When Sr4SeTe2S (space group Cmmm) is calculated with DFT (PBEsol), the average ε_∞ is 5.719 and the zero-frequency electronic refractive index (directional average) is 2.391.

When Sb₂Te(0001)/Bi₂Se₃O₁₀(110) is calculated with r2SCAN+rVV10, the shortest nearest-neighbour distance across the interface is 2.86 Å and the interface dipole barrier is -0.42 eV.

We ran r2SCAN+U on Sr2UVO6 (space group P21/c) and found that its energy above hull (E_hull) is 0.0 meV atom⁻¹ and its ρ is 6.77 g cm⁻³.

When half-Heusler HoPtSb is calculated with HSE06 hybrid DFT, the intrinsic Seebeck coefficient at 600 K is 222 μV K⁻¹ and the intrinsic Seebeck coefficient at 900 K is 168 μV K⁻¹.

We ran HSE06 hybrid DFT on Al₃N₄Sc (space group Cm) and found that its largest principal value of the lattice thermal conductivity tensor at 300 K (HSE06, phonon BTE) is 107.35 W/mK.

We ran r2SCAN+U on CoO₈V₃ (space group P1) and found that its shortest V–O distance is 1.66 Å and its shortest Co–O distance is 1.92 Å.

When Ru4PtGa5 (space group P4/mmm) is calculated with HISS, the calculated energy gap is 0.00 eV.

We ran r2SCAN meta-GGA on Nb4CS5 (space group C2/m) and found that its ρ × λ (worst axis) is 362 ×10⁻¹⁶ Ω m².